DFT results

r²SCAN gives Ir2Li6O7 (P-1, #2) an average Bader charge of Li of 0.90 e, an average Bader charge of Ir of 1.65 e and an average Bader charge of O of -1.24 e.
r2SCAN+U gives NiMoF6 (R-3) a magnetization M of 0.0 Bohr magnetons per atom.
HSE06 gives ilmenite-type sodium manganese trichloride a calculated minimum vertical gap between the valence and conduction bands of 5.40 eV.
r2SCAN+D3(BJ) predicts that ilmenite-type zinc metagermanate (10-11) (8.2 Å film) has a surface ionization potential (IP) of 7.4 eV.
r2SCAN+rVV10 gives SnTiTe2 (R-3m, #166) a ⟨V_Bader⟩(Ti) of 10.8 Å^3, a ⟨V_Bader⟩(Sn) of 35.1 Å^3 and a ⟨V_Bader⟩(Te) of 34.1 Å^3.
HSE06 with spin–orbit coupling gives negative charge carriers (e⁻) in Zn2Cu2Ca3As4 (P-3m1, #164) a Seebeck coefficient α for a doping density of 1e+18/cm³ at 900 K of -38 μV/K, a Seebeck coefficient α for a doping density of 1e+19/cm³ at 900 K of -447 μV/K, a Seebeck coefficient α for a doping density of 1e+20/cm³ at 900 K of -316 μV/K and a Seebeck coefficient α for a doping density of 1e+21/cm³ at 900 K of -145 μV/K.
PBEsol predicts that Ga2Zn3Se6 (R3, #146) (-1% uniaxial strain along [0001]) (remark: doubtful) has an average electronic part of the relative permittivity of 7.577 and a polarization-averaged long-wavelength refractive index of 2.753.
r2SCAN+rVV10 predicts that I4/mmm ZrAl3 (001) on top of Fm-3m VN (100) has an interfacial work of separation of 2.81 J m⁻², a minimum atom–atom distance between film and substrate of 2.05 Å and a junction contact potential of 0.40 eV.
r²SCAN gives the point defect Mo_Sn in melt-quenched amorphous SnO2 (mean over sites) (remark: the same calculation in HSE06 failed its lab check; a learned potential made the glass) a charge-state transition level (+2/+1) referenced to the VBM of 1.53 eV and a charge-state transition level (+1/0) referenced to the VBM of 2.08 eV.
r²SCAN predicts that V2CSe (P6_3/mmc, #194) has a Vzz(V) of 2.25 ×10²¹ V/m², a V-site field-gradient asymmetry parameter of 0.00, a modulus of the vanadium nuclear quadrupole coupling e²Qq/h of 2.83 MHz, a max. NQR freq. (V) of 0.606 MHz, a Vzz(C) of 0.38 ×10²¹ V/m² and a C-site field-gradient asymmetry parameter of 0.00.
r²SCAN predicts that Mo6KS8 (R-3, #148) has a ΘCW of 22 K.
r2SCAN+rVV10 gives Cd4Na3SbS8 (P-43m, #215) a ρ of 3.25 g/cc, a signed distance to the hull of all other phases (positive above) of 293 meV per atom and an E_coh per atom of 2.83 eV/atom.
r²SCAN predicts that Ag4Y3Ge2Si2 (Immm, #71) has a Vzz(Si) of 3.04 ×10²¹ V/m² and a Si-site field-gradient asymmetry parameter of 0.85.
r2SCAN+U gives Bi3MoO7 (C2) a largest sphere-integrated spin magnetic moment of 0.48 Bohr magnetons and an altermagnetic stabilisation energy, min E_other − min EAM of -25 meV per magnetic atom.
PBEsol predicts that Au5Ag5Pt2 (Pmmm, #47) (+1% uniaxial strain along [010]) has a density of electronic states g(E) within roughly 0.4 eV on either side of the Fermi level of 0.381 states/eV per atom, a ΔE vs. the undeformed cell of 0.471 meV per atom and a longitudinal stress in uniaxial tension (+) or compression (−) of 0.902 GPa.
BEEF-vdW predicts that zinc-blende BP (F-43m) has an effective isotropic shear modulus μ of 165 GPa, a polycrystalline elastic modulus E of 368 GPa, an orientation-averaged Poisson's ratio of 0.119, a single-crystal elastic constant C11 of 342 GPa, a single-crystal elastic constant C12 of 70.5 GPa and a single-crystal elastic constant C13 of 70.5 GPa. As measured, BP (F-43m) has a shear modulus of 136 GPa, a Young's modulus of 324 GPa, a Poisson's ratio of 0.19, a C11 of 315 GPa (zincblende) and a C12 of 100 GPa (zincblende, 298 K, Brillouin scattering).